Calculated properties

AgRh2Si [P4/mmm] was studied in r2SCAN, where its wavelength at the reflectance minimum equals 450 nm and its reflectivity at the bottom of the spectral dip equals 47 %.
Within r2SCAN, InCuZr [F-43m] is found to have a wavelength at the reflectance minimum of 410 nm and a reflectivity at the bottom of the spectral dip of 43 %.